3R-CuCrO2(01-15) slab, top layer a half layer of Cu, then CrO2 / r2SCAN+U / outward displacement of the outermost Cu atoms relative to the slab centre: -0.67 Å
Mg2Ni3O8(100) slab (C2/m, no. 12), top layer Mg, then 4 O / r2SCAN+U / outward displacement of the outermost Mg atoms relative to the slab centre: -1.53 Å
HfCuGe2(100) slab (P4/nmm, no. 129), top layer HfCuGe2, then HfCuGe2 / r2SCAN / outward displacement of the outermost Hf atoms relative to the slab centre: -0.17 Å / outward displacement of the outermost Cu atoms relative to the slab centre: -0.10 Å / outward displacement of the outermost Ge atoms relative to the slab centre: 0.08 Å
ScRh4In3(101) slab (I4/mmm, no. 139), top layer a half layer of In, then Rh, In, Rh and Sc / r2SCAN / outward displacement of the outermost In atoms relative to the slab centre: -0.12 Å
LiGdCl4(101) slab (I4_1/a, no. 88), top layer Cl, then Li / r2SCAN / outward displacement of the outermost Cl atoms relative to the slab centre: -0.41 Å
C15 YFe2(111) slab, top layer a half layer of Fe, then Y / r2SCAN / outward displacement of the outermost Fe atoms relative to the slab centre: -0.31 Å
MoPt2-type VPt2(011) slab, top layer Pt, then V / r2SCAN / outward displacement of the outermost Pt atoms relative to the slab centre: 0.00 Å
La3CrN5(101) slab (I4/mcm, no. 140), top layer a half layer of N, then N and La / r2SCAN / outward displacement of the outermost N atoms relative to the slab centre: -0.47 Å
Na2BaMg(PO4)2 (P-3), (01-12) surface, ending in O over NaO / r2SCAN / outward displacement of the outermost O atoms relative to the slab centre: -0.32 Å
MgPtSi(100) slab (Pnma, no. 62), top layer Mg, then Pt / r2SCAN / outward displacement of the outermost Mg atoms relative to the slab centre: -0.33 Å
B2 MgAg (Pm-3m), (110) surface, ending in MgAg over MgAg / r2SCAN / outward displacement of the outermost Mg atoms relative to the slab centre: 0.06 Å / outward displacement of the outermost Ag atoms relative to the slab centre: -0.14 Å
Sc4PdAgZn2(11-20) slab (R-3m, no. 166), top layer Sc4PdAgZn2, then Sc4PdAgZn2 / r2SCAN / outward displacement of the outermost Sc atoms relative to the slab centre: 0.03 Å / outward displacement of the outermost Zn atoms relative to the slab centre: -0.03 Å / outward displacement of the outermost Ag atoms relative to the slab centre: -0.14 Å / outward displacement of the outermost Pd atoms relative to the slab centre: -0.38 Å
CaAg2(CO3)2 (R-3), (01-18) surface, ending in O over AgO / r2SCAN / outward displacement of the outermost O atoms relative to the slab centre: -0.18 Å
ScAs3S6(001) slab (P2_1/m, no. 11), top layer S (out of AsS2), then AsS (out of AsS2) and As / r2SCAN+rVV10 / outward displacement of the outermost S atoms relative to the slab centre: 0.09 Å
Heusler Ni2MnSb(111) slab, top layer a half layer of Sb, then Ni / r2SCAN / outward displacement of the outermost Sb atoms relative to the slab centre: -0.06 Å
Sc6GeTe5 (C2/m), (010) surface, ending in Te over Te and 2 Sc / r2SCAN / outward displacement of the outermost Te atoms relative to the slab centre: 0.08 Å
LiBeP(100) slab (P4/nmm, no. 129), top layer a half layer of LiBeP, then LiBeP / r2SCAN / outward displacement of the outermost Li atoms relative to the slab centre: -0.20 Å / outward displacement of the outermost Be atoms relative to the slab centre: -0.25 Å / outward displacement of the outermost P atoms relative to the slab centre: -0.01 Å
Ca3Fe3N5(10-1) slab (P-1, no. 2), top layer Ca, then Fe / r2SCAN / outward displacement of the outermost Ca atoms relative to the slab centre: -0.22 Å
PdAl2 (Fm-3m), (111) surface, ending in Al over Pd / r2SCAN / outward displacement of the outermost Al atoms relative to the slab centre: -0.34 Å
Cu6MgO8 (Fm-3m), (110) surface, ending in half a plane of O over half a plane of Cu, half a plane of O and Cu2MgO4 / r2SCAN / outward displacement of the outermost O atoms relative to the slab centre: -0.19 Å
Zr2NiP2(10-14) slab (P6_3/mmc, no. 194), top layer P, then Zr / r2SCAN / outward displacement of the outermost P atoms relative to the slab centre: -0.09 Å
2H-CuInO2(10-12) slab, top layer O, then CuO / r2SCAN / outward displacement of the outermost O atoms relative to the slab centre: -0.44 Å
BaNi2Ge2 (I4/mmm), (110) surface, ending in half a plane of BaGe2 over 2 Ni / r2SCAN / outward displacement of the outermost Ba atoms relative to the slab centre: 0.14 Å / outward displacement of the outermost Ge atoms relative to the slab centre: -0.35 Å
Au3F8(10-1) slab (P2_1/c, no. 14), top layer F, then AuF2 / r2SCAN+rVV10 / outward displacement of the outermost F atoms relative to the slab centre: -0.05 Å
AgPdF6(100) slab (P-1, no. 2), top layer F, then 2 F / r2SCAN / outward displacement of the outermost F atoms relative to the slab centre: -0.05 Å
rock salt LuSe(110) slab, top layer LuSe, then LuSe / r2SCAN / outward displacement of the outermost Lu atoms relative to the slab centre: -0.11 Å / outward displacement of the outermost Se atoms relative to the slab centre: 0.12 Å
Ba6BiSe4(001) slab (Cmcm, no. 63), top layer a half layer of BaBi, then Ba / r2SCAN+rVV10 / outward displacement of the outermost Ba atoms relative to the slab centre: 0.07 Å / outward displacement of the outermost Bi atoms relative to the slab centre: -0.65 Å
RhSbS(210) slab (P2_13, no. 198), top layer S, then S and 2 Rh / r2SCAN / outward displacement of the outermost S atoms relative to the slab centre: -0.16 Å
Cd2OSe (I-42d), (102) surface, ending in Cd over Cd2O2Se2 / r2SCAN / outward displacement of the outermost Cd atoms relative to the slab centre: -0.45 Å
CsCl-type LaCd (Pm-3m), (110) surface, ending in LaCd over LaCd / r2SCAN / outward displacement of the outermost La atoms relative to the slab centre: 0.00 Å / outward displacement of the outermost Cd atoms relative to the slab centre: -0.15 Å
HoNi2Ge2(103) slab (I4/mmm, no. 139), top layer Ni, then Ge / r2SCAN / outward displacement of the outermost Ni atoms relative to the slab centre: -0.45 Å
Ba3RuO7(100) slab (P4/mbm, no. 127), top layer Ba, then O / r2SCAN / outward displacement of the outermost Ba atoms relative to the slab centre: -0.14 Å